Calculated properties

formula & space group & functional & result \\
\hline
Hf2ReRh & Fm-3m & DFT-r2SCAN & unscreened Drude ħω_p 3.04 eV; lowest plasmon energy ħω_pl 14.04 eV; localized surface plasmon resonance quality factor −ε1/ε2 at 633 nm 0.07; solar-weighted absorptance of an optically thick sample 43 %; luminous transmittance T_lum for a 10 nm thin film 24 %; mean imaginary part of the interband dielectric function from 800 to 2500 nm 44 \\
Ru₂FeGa & Fm3̄m, no. 225 & DFT-r2SCAN & unscreened Drude ħω_p 4.19 eV; lowest plasmon energy ħω_pl 19.98 eV; solar-weighted absorptance of an optically thick sample 39 %; luminous transmittance T_lum for a 10 nm thin film 14 %; mean imaginary part of the interband dielectric function from 800 to 2500 nm 34 \\
YPt₂GaGe & P4/nmm, no. 129 & DFT-r2SCAN & unscreened Drude ħω_p 4.80 eV; minimum unscreened plasma energy over polarizations 3.62 eV; lowest plasmon energy ħω_pl 15.33 eV; localized surface plasmon resonance quality factor −ε1/ε2 at 633 nm 0.56; solar-weighted absorptance of an optically thick sample 40 %; luminous transmittance T_lum for a 10 nm thin film 44 % \\
Ca5Ir19P12 & P-62m & DFT-r2SCAN & unscreened Drude ħω_p 1.18 eV; minimum unscreened plasma energy over polarizations 0.94 eV; lowest plasmon energy ħω_pl 21.84 eV; solar-weighted absorptance of an optically thick sample 51 %; luminous transmittance T_lum for a 10 nm thin film 25 %; width of the hyperbolic region 0.00 eV \\
Y₅ScRh₆ & Cmmm, no. 65 & DFT-r2SCAN & unscreened Drude ħω_p 4.53 eV; minimum unscreened plasma energy over polarizations 4.37 eV; lowest plasmon energy ħω_pl 11.37 eV; localized surface plasmon resonance quality factor −ε1/ε2 at 633 nm 0.51; solar-weighted absorptance of an optically thick sample 40 %; luminous transmittance T_lum for a 10 nm thin film 46 % \\
Nb₄GaSiC₂ & P6̄m2, no. 187 & DFT-r2SCAN & unscreened Drude ħω_p 3.73 eV; minimum unscreened plasma energy over polarizations 2.45 eV; lowest plasmon energy ħω_pl 21.07 eV; solar-weighted absorptance of an optically thick sample 45 %; luminous transmittance T_lum for a 10 nm thin film 23 %; width of the hyperbolic region 0.00 eV \\
Hf₃Ni₄Ge₄ & Immm, no. 71 & DFT-r2SCAN & unscreened Drude ħω_p 2.23 eV; minimum unscreened plasma energy over polarizations 1.39 eV; lowest plasmon energy ħω_pl 18.89 eV; solar-weighted absorptance of an optically thick sample 48 %; luminous transmittance T_lum for a 10 nm thin film 23 %; width of the hyperbolic region 0.00 eV \\
Hf2PdPt3 & P4mm & DFT-r2SCAN & unscreened Drude ħω_p 4.44 eV; minimum unscreened plasma energy over polarizations 3.79 eV; lowest plasmon energy ħω_pl 11.55 eV; solar-weighted absorptance of an optically thick sample 51 %; luminous transmittance T_lum for a 10 nm thin film 38 %; width of the hyperbolic region 0.00 eV \\
Ta2FeB2 & Cmmm & DFT-r2SCAN & unscreened Drude ħω_p 2.44 eV; minimum unscreened plasma energy over polarizations 2.18 eV; lowest plasmon energy ħω_pl 22.63 eV; solar-weighted absorptance of an optically thick sample 44 %; luminous transmittance T_lum for a 10 nm thin film 22 %; width of the hyperbolic region 0.00 eV \\
Sn₆PTe₃Se₂ & C2/m, no. 12 & r2SCAN+rVV10 & unscreened Drude ħω_p 3.93 eV; minimum unscreened plasma energy over polarizations 3.72 eV; lowest plasmon energy ħω_pl 15.29 eV; localized surface plasmon resonance quality factor −ε1/ε2 at 633 nm 0.24; solar-weighted absorptance of an optically thick sample 36 %; luminous transmittance T_lum for a 10 nm thin film 10 % \\
LaZrTiIr₂ & I4̄m2, no. 119 & DFT-r2SCAN & unscreened Drude ħω_p 3.33 eV; minimum unscreened plasma energy over polarizations 2.82 eV; lowest plasmon energy ħω_pl 12.47 eV; localized surface plasmon resonance quality factor −ε1/ε2 at 633 nm 0.16; solar-weighted absorptance of an optically thick sample 46 %; luminous transmittance T_lum for a 10 nm thin film 28 % \\
PdAgGa₃ & C2/m, no. 12 & DFT-r2SCAN & unscreened Drude ħω_p 5.36 eV; minimum unscreened plasma energy over polarizations 4.46 eV; lowest plasmon energy ħω_pl 13.22 eV; localized surface plasmon resonance quality factor −ε1/ε2 at 633 nm 0.56; solar-weighted absorptance of an optically thick sample 30 %; luminous transmittance T_lum for a 10 nm thin film 19 % \\